Simulation summary

| compound | space group | functional | result |
|---|---|---|---|
| orthorhombic CuCd2O3 | Immm, #71 | DFT (r2SCAN) | density 7.74 g/cm3; cohesive energy 3.42 eV per atom; total density of states (TDOS) at E_F 0.005 per eV per atom |
| rhombohedral Cr2VN3 | R-3m, #166 | DFT-PBE | density 6.59 g/cm3; energy relative to competing phases 100 meV atom⁻¹; cohesive energy 5.54 eV per atom; total density of states (TDOS) at E_F 0.66 per eV per atom |
| SrB6O10 | P1 | r2SCAN+rVV10 | density 2.87 g/cm3; cohesive energy 6.73 eV per atom |
| monoclinic Ba2ZnCl6 | P21/c, #14 | r2SCAN+rVV10 | density 3.97 g/cm3; energy relative to competing phases 28 meV atom⁻¹; cohesive energy 4.03 eV per atom |
| cubic CrNi7C | F-43m, #216 | DFT-PBE | density 8.17 g/cm3; energy relative to competing phases 95 meV atom⁻¹; cohesive energy 4.96 eV per atom; total density of states (TDOS) at E_F 1.03 per eV per atom |
| tetragonal AgSrN | P42/mmc, #131 | DFT-PBE | density 5.75 g/cm3; energy relative to competing phases 178 meV atom⁻¹; cohesive energy 3.36 eV per atom; total density of states (TDOS) at E_F 0.02 per eV per atom |
| triclinic SbBr4Cl | P-1, #2 | r2SCAN+D4 | density 4.13 g/cm3; energy relative to competing phases 13 meV atom⁻¹ |
| colquiriite-type LiCaVF6 | - | DFT (r2SCAN) | density 3.16 g/cm3; energy relative to competing phases 0 meV atom⁻¹; cohesive energy 5.10 eV per atom |